Simulation summary

DFT-r2SCAN run on monoclinic nickel zinc aluminum arsenide (Ni15Zn12Al2As2) in P2/m, #10 finished: total spin moment per formula unit = 0.00 μB
DFT-r2SCAN run on tetragonal thorium nickel silicide (ThNi2Si2) in P4/nmm, #129 finished: total spin moment per formula unit = 0.00 μB